Calculated properties

| Compound | Symmetry | Theory | Remark | E_f [eV per atom] |
|---|---|---|---|---|
| ZnAlPSe | R3m | DFT-r2SCAN | - | -0.79 |
| Rb2MnHgCl6 | Fm-3m | MACE-MPA-0 (machine-learned potential) | not the ground state | -1.43 |
| Tl3TcF7 | Cm | r²SCAN+rVV10 | - | -2.23 |
| La4Au2O | Cmce | DFT-r2SCAN | - | -1.37 |
| Hg3TeSe2 | Imm2 | DFT-r2SCAN | - | -0.23 |
| Han purple (BaCuSi2O6) | I4_1/acd | r²SCAN+U | - | -2.78 |
| CsCuC2 | P4_2/mmc | DFT (LDA) | - | 0.40 |
| AuAg4 | Immm | SevenNet-l3i5 (machine-learned potential) | - | -0.02 |
| Fe2Co3Sn | P-3m1 | vdW-DF-cx | doubtful: it includes the strain energy of another functional's geometry | 0.04 |
| BaCu5As3 | Cmcm | DFT-r2SCAN | - | -0.36 |
| Mg2Ir2Si | Immm | DFT-r2SCAN | - | -0.63 |
| Sn3Te2Se | P-3m1 | r²SCAN+rVV10 | - | -0.33 |
| SrSn2Te3 | C2/m | N12 | - | -0.65 |
| HfCrFe | Imma | DFT-r2SCAN | - | -0.04 |
| GaAl5P5N | P3m1 | DFT-PBEsol | - | -0.50 |
| SrPdAg4 | F-43m | DFT-r2SCAN | - | -0.17 |
| K3HF2 | Immm | DFT-r2SCAN | - | -2.04 |
| juangodoyite Na2Cu(CO3)2 | P2_1/c | DFT-r2SCAN | - | -1.58 |
| YbIn3 | Pm-3m | PBE0 | - | -0.38 |
| Fr2NaHoCl6 | Fm-3m | r²SCAN+rVV10 | - | -2.53 |
| NaScCl4 | Pbcn | DFT-r2SCAN | - | -2.33 |
| Ba2InGa3Sn4 | P-4m2 | DFT-r2SCAN | - | -0.42 |
| Cs2CeScSe4 | P-3m1 | r²SCAN+rVV10 | - | -1.91 |
| SrLaAgTeS2 | Cmcm | r²SCAN+rVV10 | - | -1.72 |